formula & space group & method & result \\
\hline
vacancy-ordered double perovskite HfCs$_2$Cl$_6$ & - & r2SCAN meta-GGA & unit cell volume (36 atoms) 1154 Å³ \\
Al$_2$SrAs$_2$ & R$\bar{3}$m & vdW-DF3-opt2 & unit cell volume (hexagonal axes, 15 atoms) 371.9 Å³ \\
GaTi$_5$ & Cmmm & DFT (PBEsol) & unit cell volume (12 atoms) 192.5 Å³ \\
Au$_2$AgCa$_5$ & I4/mcm & r2SCAN meta-GGA & unit cell volume 914.2 Å³; number of atoms in the cell 32; volume per atom 28.57 Å³ \\
PbPtMgGd & F$\bar{4}$3m & r2SCAN+rVV10 & unit cell volume (16 atoms) 349.6 Å³ \\
Sn$_2$SSe & C2/m & MACE-MPA-0 (machine-learned potential) & unit cell volume (16 atoms) 423.1 Å³; volume per atom 26.45 Å³ \\
galenobismutite (Bi$_2$PbS$_4$) & - & r2SCAN meta-GGA & unit cell volume 730.2 Å³; number of formula units Z 4 \\
Y$_2$S$_3$ & C2/m & r2SCAN meta-GGA & unit cell volume (Z = 4) 518.4 Å³ \\
AlBa$_2$O$_3$Br & P4/nmm & MS1 & unit cell volume 267.4 Å³; number of formula units Z 2; volume per atom 19.10 Å³ \\
CsTlCu2Cl4 & I222 & DFT (PBEsol) & unit cell volume (Z = 2) 473.6 Å³; volume per atom 29.60 Å³ \\
Be$_2$YF$_7$ & C2/m & r2SCAN meta-GGA & unit cell volume (Z = 4) 804.0 Å³ \\
AlIn$_3$N$_3$As & Pm & DFT (PBEsol) & unit cell volume (8 atoms) 134.4 Å³ \\
NbLi$_3$O$_4$ & I4/mmm & PET-OMAD-S (machine-learned potential) & unit cell volume (Z = 2) 141.6 Å³; volume per atom 8.853 Å³ \\
Ga$_3$ZnLa & I$\bar{4}$m2 & BEEF-vdW & unit cell volume (Z = 2) 206.6 Å³; volume per atom 20.66 Å³ \\
Y3IrAu2In3 & P-62m & DFT (PBEsol) & unit cell volume 195.3 Å³; number of formula units Z 1 \\
LaLu2NbO7 & Cmcm & SevenNet-0 (machine-learned potential) & unit cell volume 590.5 Å³; number of formula units Z 4 \\
HfCuKF$_7$ & Cmcm & r2SCAN meta-GGA & unit cell volume (80 atoms) 1059 Å³ \\
BaPt2SnBi & P21/m & r2SCAN+rVV10 & unit cell volume (10 atoms) 248.8 Å³ \\
Zn$_4$SnS$_3$Se$_2$ & R3m & DFT (PBE) & unit cell volume (hexagonal axes, 30 atoms) 731.1 Å³; volume per atom 24.37 Å³ \\
HgMgS$_2$ & Pmc2$_1$ & r2SCAN+D3(BJ)-ATM & unit cell volume 191.8 Å³; number of formula units Z 2 \\
Zn$_2$Sr$_2$P$_3$ & C2/m & r2SCAN meta-GGA & unit cell volume 616.3 Å³; number of formula units Z 4 \\
Ba2Pb4HfO8 & I4/mmm & HSE06 hybrid DFT & unit cell volume (30 atoms) 564.9 Å³ \\
TaMoC2 & P4/mmm & DFT (PBE) & unit cell volume 43.32 Å³; number of atoms in the cell 4 \\
Co2Zn2SnSi & Amm2 & r2SCAN meta-GGA & unit cell volume 181.4 Å³; number of formula units Z 2 \\